{"compound": "Bi2Sb4O8Se", "space_group": "P-1", "method": "r2SCAN+D4", "cell volume [Å³]": 278.6, "number of formula units Z": 1}
{"compound": "Pt3Cs2S4", "space_group": "Fmmm", "method": "TM", "volume of the unit cell [Å³]": 936.6, "number of formula units Z": 4, "volume per atom [Å³]": 26.02}
{"compound": "Li3InAs2Mo2O14", "space_group": "P-1", "method": "r2SCAN meta-GGA", "unit cell volume [Å³]": 263.2, "number of formula units Z": 1}
{"compound": "ordered Mg0.25Hg0.75Te", "space_group": "I-42m", "method": "optB88-vdW", "volume of the conventional unit cell (16 atoms) [Å³]": 576.6, "volume per atom [Å³]": 36.03}
{"compound": "Sn3Ni3Nb2Mg", "space_group": "I-4m2", "method": "r2SCAN meta-GGA", "unit cell volume (18 atoms) [Å³]": 323.6, "volume per atom [Å³]": 17.98}
{"compound": "CdGeAs2", "space_group": "Aem2", "method": "DFT-LDA", "unit cell volume [Å³]": 784.4, "number of atoms in the cell": 32}
{"compound": "Cd4ZnTe5", "space_group": "I-4m2", "method": "DFT (PBEsol)", "conventional cell volume [Å³]": 657.2, "number of formula units Z": 2}
{"compound": "Ta3WSi2Ge2", "space_group": "Pm", "method": "r2SCAN meta-GGA", "unit-cell volume [Å³]": 128.6, "number of formula units Z": 1}
{"compound": "InCoPd2", "space_group": "P4/mmm", "method": "HSE06 hybrid DFT", "volume of the conventional unit cell [Å³]": 62.71, "number of formula units Z": 1, "volume per atom [Å³]": 15.68}
{"compound": "BiTl", "space_group": "P-6m2", "method": "r2SCAN+rVV10", "volume of the unit cell [Å³]": 185.3, "number of formula units Z": 3}
{"compound": "Al3B3N4Sb2", "space_group": "Cm", "method": "PET-OMAD-S (machine-learned potential)", "unit cell volume (24 atoms) [Å³]": 329.9, "volume per atom [Å³]": 13.75}
{"compound": "B2 NiTi", "space_group": "Pm-3m", "method": "DFT-LDA", "cell volume [Å³]": 25.33, "number of atoms in the cell": 2, "volume per atom [Å³]": 12.67}